Simulation summary

| Crystal | Space group | System | Theory | Remark | Result |
|---|---|---|---|---|---|
| AlB2-type TiB2 | P6/mmm | dilute Sb solute | r²SCAN | it replaces Ti; with a chemical potential of -3.35 eV for the replaced atom | heat of solution with respect to the pure elemental solute 6.18 eV |
| Zr6RhTe2 | P-62m | dilute Sn solute | r²SCAN | it replaces Te; with a chemical potential of -2.42 eV for the replaced atom | heat of solution with respect to the pure elemental solute -1.95 eV |
| trinickel boride | Pnma | dilute Ir impurity | r²SCAN | it replaces Ni; with a chemical potential of -0.1 eV for the replaced atom | heat of solution with respect to the pure elemental solute 0.12 eV |
| Ni20Ta3B6 | Fm-3m | dilute Cu impurity | r²SCAN | it replaces Ta; with a chemical potential of -1.67 eV for the replaced atom | heat of solution with respect to the pure elemental solute -0.03 eV |
| Tm6Cu16Al7 | Fm-3m | dilute Pd solute | r²SCAN | it replaces Cu; with a chemical potential of -0.22 eV for the replaced atom | heat of solution with respect to the pure elemental solute -1.24 eV |
| Ni3Sn-type SnMn3 | - | dilute Bi impurity | r²SCAN | it replaces Sn; with a chemical potential of -0.16 eV for the replaced atom | heat of solution with respect to the pure elemental solute 0.69 eV |
| half-Heusler BiNiZr | - | dilute Si impurity | r²SCAN | it replaces Bi; with a chemical potential of -0.38 eV for the replaced atom | heat of solution with respect to the pure elemental solute -1.84 eV |
| gamma-TiAl | P4/mmm | dilute Sn solute | r²SCAN | it replaces Al; with a chemical potential of -0.74 eV for the replaced atom | heat of solution with respect to the pure elemental solute -0.49 eV |
| ZnNi3La3 | Cmcm | dilute Al impurity | r²SCAN | it replaces Zn; with a chemical potential of -0.55 eV for the replaced atom | heat of solution with respect to the pure elemental solute -0.94 eV |
| δ-SnAu | - | dilute Mo impurity | r²SCAN | it replaces Au; with a chemical potential of -0.21 eV for the replaced atom | heat of solution with respect to the pure elemental solute 1.26 eV |
| manganese monogermanide | P213 | dilute Ta impurity | r²SCAN | it replaces Mn; with a chemical potential of -0.31 eV for the replaced atom | heat of solution with respect to the pure elemental solute -0.40 eV |
| GaRhTh | P-62m | dilute Al impurity | r²SCAN | it replaces Ga; with a chemical potential of -0.87 eV for the replaced atom | heat of solution with respect to the pure elemental solute -0.86 eV |
| hexagonal Mn3Ge | P63/mmc | dilute Sr solute | r²SCAN | it replaces Mn; with a chemical potential of -0.05 eV for the replaced atom | heat of solution with respect to the pure elemental solute 2.92 eV |
| CaLaCo4B4 | P4/mmm | dilute Cu solute | r²SCAN | it replaces Co; with a chemical potential of -0.12 eV for the replaced atom | heat of solution with respect to the pure elemental solute 1.03 eV |
| hcp Hf | P63/mmc | dilute Sb solute | r²SCAN | it replaces Hf | heat of solution with respect to the pure elemental solute -0.96 eV; dissolution energy at saturation 0.79 eV; ΔV -3.0 Å³ per solute atom |
| Cr | Im-3m | dilute Si solute | r²SCAN | it replaces Cr | heat of solution with respect to the pure elemental solute -0.54 eV; dissolution energy at saturation 0.10 eV; ΔV -6.8 Å³ per solute atom |